First-principles data

DFT-r2SCAN run on orthorhombic Ba2SiO4 (Pnma, No. 62) finished: mean linear thermal expansion (100 K) = 11.5 ppm/K, mean linear thermal expansion (200 K) = 14.2 ppm/K, mean linear thermal expansion (300 K) = 15.1 ppm/K, mean linear thermal expansion (400 K) = 15.6 ppm/K, mean linear thermal expansion (500 K) = 15.9 ppm/K
DFT-r2SCAN run on antifluorite Mg2Sn (Fm-3m) finished: mean linear thermal expansion (1000 K) = 16.7 ppm/K
r2SCAN+rVV10 run on MgCdTe2 (R3m, No. 160) finished: mean linear thermal expansion (1000 K) = 5.4 ppm/K, mean linear thermal expansion (1300 K) = 5.5 ppm/K
r2SCAN+rVV10 run on InBi (P4/nmm, No. 129) finished: mean linear thermal expansion (100 K) = 11.9 ppm/K, mean linear thermal expansion (200 K) = 12.6 ppm/K, mean linear thermal expansion (300 K) = 12.8 ppm/K, mean linear thermal expansion (400 K) = 12.9 ppm/K, mean linear thermal expansion (500 K) = 12.9 ppm/K, mean linear thermal expansion (700 K) = 13.0 ppm/K; vs measured: linear thermal expansion coefficient = 60 10⁻⁶/K (along a, 300 K)